{"compound": "P-4m2 AlInP2(100) [zincblende (110)] on Pa-3 RuSe2(100)", "method": "r2SCAN+rVV10", "ideal work of separation (W_sep) [J/m²]": 1.26, "minimum atom–atom distance between film and substrate [angstrom]": 2.42, "interface dipole [eV]": 0.262}
{"compound": "Zr2NiIn intermetallic", "space_group": "P4/mmm, #123", "method": "HISS", "theoretical electronic band gap [eV]": 0.00}
{"compound": "Ti5Nb intermetallic", "space_group": "Amm2, #38", "system": "uniaxially strained by -2% along [001]", "method": "r2SCAN", "lattice constant a [angstrom]": 4.415, "cell length b [angstrom]": 3.316, "c lattice constant [angstrom]": 14.19, "crystallographic density D_x [g/cm³]": 5.311, "average nearest-neighbor distance [angstrom]": 2.801, "shortest Nb nearest-neighbour distance [angstrom]": 2.793}
{"compound": "Ba4Sr2Se3Te3", "space_group": "P-1, #2", "method": "r2SCAN+rVV10", "ΔH_f [eV per atom]": -2.22}
{"compound": "TaCrP (tantalum chromium phosphide)", "space_group": "P-62m, #189", "method": "r2SCAN", "magnitude of C_Q(Cr) [MHz]": 3.65, "highest nuclear quadrupole resonance frequency of chromium [MHz]": 1.85}
{"compound": "CMo2", "space_group": "P-3m1, #164", "system": "ε_biax = -0.75% in the (10-10) plane", "method": "PET-OMAD-S (machine-learned potential)", "lowest zone-centre optic mode frequency (negative when imaginary) [cm^-1]": 173.4}
{"compound": "TeSeO4", "space_group": "P42/n, #86", "method": "HSE06+D3", "net magnetic moment μ [Bohr magnetons per atom]": 0.00}
{"compound": "Tl2MnZr2Te6 (thallium manganese zirconium telluride)", "space_group": "C2/m, #12", "method": "r2SCAN+rVV10", "⟨q_Bader⟩(Tl) [e]": 0.50, "⟨q_Bader⟩(Mn) [e]": 1.02, "⟨q_Bader⟩(Zr) [e]": 1.81, "⟨q_Bader⟩(Te) [e]": -0.94}
{"compound": "La3CuO6 (lanthanum copper oxide)", "space_group": "Cmc21, #36", "method": "r2SCAN and HSE06", "electronic contribution to the dielectric constant": 4.61, "ionic dielectric constant": 13.4, "n": 2.15, "birefringence": 0.073, "sub-gap reflectivity R": 0.133, "electronic contribution to the polarizability [Å³ per formula unit]": 20.6}
{"compound": "SmFe3(BO3)4", "space_group": "R32, #155", "method": "r2SCAN+U and HSE06", "remark": "signs depend on the cell's orientation", "e11 coefficient [C/m²]": -0.98, "e14 coefficient [C/m²]": 0.35}
{"compound": "V2CrH6 (vanadium chromium hydride)", "space_group": "Immm, #71", "system": "without spin polarization", "method": "r2SCAN", "crystallographic density D_x [g/cm³]": 4.97, "E_coh [eV per atom]": 3.09, "electronic DOS g(E_F) [per eV per atom]": 0.565}
{"compound": "Sc3Fe2Si4 (scandium iron silicide)", "space_group": "C2/m, #12", "method": "r2SCAN", "remark": "metallic, and in good metals electrons carry most of the heat", "ratio of bulk to shear moduli (K/G)": 1.43, "compressional wave velocity [km/s]": 7.14, "speed of sound (transverse waves) [km/s]": 4.30, "mean acoustic wave velocity [km/s]": 4.75, "θ_Debye [K]": 565, "minimum lattice thermal conductivity [W/(m K)]": 1.4}
{"compound": "Sr2LaIrO6 (strontium lanthanum iridium oxide)", "space_group": "C2/m, #12", "method": "HSE06", "maximum magnitude of the atomic-sphere moment μ(Ir) [Bohr magnetons]": 0.92, "maximum magnitude of the atomic-sphere moment μ(O) [Bohr magnetons]": 0.17}
{"compound": "Ti6NiAs2 (titanium nickel arsenide)", "space_group": "P-62m, #189", "method": "r2SCAN", "density of electronic states g(E) within roughly 0.2 eV on either side of the Fermi level [states/eV per atom]": 0.750}
{"compound": "BaTeS2", "space_group": "Imm2, #44", "method": "r2SCAN", "index of refraction for a-polarized light": 2.273, "n (E ∥ b)": 2.572, "n_c": 2.324}
{"compound": "CaZn2Ga2 intermetallic", "space_group": "I4/mmm, #139", "method": "r2SCAN", "atomic volume [Å3/atom]": 18.8}
{"compound": "MgRh2PdC (magnesium rhodium palladium carbide)", "space_group": "P4/mmm, #123", "method": "r2SCAN", "zz component of the Mg electric-field-gradient tensor in its principal axis system [×10²¹ V/m²]": -0.36, "EFG asymmetry (Mg)": 0.00, "magnitude of C_Q(Mg) [MHz]": 1.73, "highest nuclear quadrupole resonance frequency of magnesium [MHz]": 0.519, "zz component of the Rh electric-field-gradient tensor in its principal axis system [×10²¹ V/m²]": -2.59, "EFG asymmetry (Rh)": 0.72}
{"compound": "NiAuSe2 (nickel gold selenide)", "space_group": "R-3m, #166", "method": "r2SCAN", "⟨q_Bader⟩(Ni) [e]": 0.59, "⟨q_Bader⟩(Au) [e]": 0.03, "⟨q_Bader⟩(Se) [e]": -0.31}
{"compound": "Cu3MnTe4 (copper manganese telluride)", "space_group": "P-43m, #215", "method": "r2SCAN+rVV10", "shear modulus μ [GPa]": 15.1, "Young's modulus E [GPa]": 40.2, "lateral contraction ratio ν": 0.33, "crystallographic density D_x [g/cm³]": 6.59, "bulk modulus (K) [GPa]": 39.9, "universal anisotropy index A^U": 0.38}
{"compound": "CrS2 (chromium sulfide)", "space_group": "Fd-3m, #227", "method": "r2SCAN", "position of the reflectivity dip [nm]": 660, "dip reflectance [%]": 23}
{"compound": "Ti3Al", "space_group": "P63/mmc", "method": "r2SCAN", "root-mean-square band velocity at E_F [10⁵ m/s]": 2.53, "plasma frequency along the a axis [eV]": 1.64, "b-axis plasma frequency [eV]": 1.64, "c-axis plasma frequency [eV]": 3.15}
{"compound": "K4Pa3ZrTe8 (potassium protactinium zirconium telluride)", "space_group": "R-3m, #166", "method": "r2SCAN+rVV10", "Fermi-level DOS projected onto Pa 6d orbitals (per eV per Pa atom)": 0.52, "Fermi-level DOS projected onto Pa 5f orbitals (per eV per Pa atom)": 1.31, "Fermi-level DOS projected onto Zr 4d orbitals (per eV per Zr atom)": 1.64, "Fermi-level DOS projected onto Te 5s orbitals (per eV per Te atom)": 0.003, "Fermi-level DOS projected onto Te 5p orbitals (per eV per Te atom)": 0.047}
{"compound": "Li8Bi2PdO10", "space_group": "C2/m", "method": "r2SCAN", "energy offset between the first and second valence bands [eV]": 0.04}
{"compound": "C35H38O5", "space_group": "P1", "method": "r2SCAN+rVV10", "⟨q_Bader⟩(C) [e]": 0.06, "⟨q_Bader⟩(H) [e]": 0.10, "⟨q_Bader⟩(O) [e]": -1.18}
{"compound": "HgO2", "space_group": "Pbca", "method": "r2SCAN+rVV10 shifted to the HSE06 gap", "long-wavelength limit of the optical refractive index n_∞": 2.20, "electronic contribution to the dielectric constant": 4.83, "index of refraction n for 589 nm light": 2.40, "long-wavelength Δn": 0.459, "Δn(589 nm)": 0.612, "direct absorption onset at α = 1 μm⁻¹ [eV]": 2.24}
{"compound": "CaHf2F11 (calcium hafnium fluoride)", "space_group": "Ibam, #72", "method": "HSE06", "theoretical bandgap E_g for a single spin orientation [eV]": 9.32}
{"compound": "HoFeSi (holmium iron silicide)", "space_group": "P4/nmm, #129", "method": "r2SCAN", "density of states at the Fermi level [per eV per atom]": 0.34}
{"compound": "Ni3RuB2 (nickel ruthenium boride)", "space_group": "C2/m, #12", "method": "r2SCAN", "zz component of the Ru electric-field-gradient tensor in its principal axis system [×10²¹ V/m²]": -2.05, "EFG asymmetry (Ru)": 0.73, "magnitude of C_Q(Ru) [MHz]": 22.8, "highest nuclear quadrupole resonance frequency of ruthenium [MHz]": 6.29}
{"compound": "Sr2AgAuAs2 (strontium silver gold arsenide)", "space_group": "P-6m2, #187", "method": "r2SCAN+rVV10", "average atomic basin volume of strontium from Bader analysis [Å3]": 18.8, "average atomic basin volume of silver from Bader analysis [Å3]": 23.8, "average atomic basin volume of gold from Bader analysis [Å3]": 27.4, "average atomic basin volume of arsenic from Bader analysis [Å3]": 28.8}
{"compound": "Cs2Ac2SeS3", "space_group": "Pm, #6", "method": "r2SCAN", "atomic volume [Å3/atom]": 36.2}
{"compound": "a-Zr60Ta31Hf9", "method": "r2SCAN", "remark": "a learned potential made the glass", "dens. [g/cm³]": 9.729, "mean coordination number": 12.37, "bond length averaged over all bonds [angstrom]": 3.132, "energy of formation ΔE_f [eV per atom]": 0.167}
{"compound": "LaCo2GeP", "space_group": "I4mm, #107", "method": "r2SCAN", "magnetic ordering (Curie) temperature [K]": 262, "magnetic transition temperature (MFA) [K]": 355, "Weiss temperature [K]": 355, "magnon bandwidth [meV]": 417}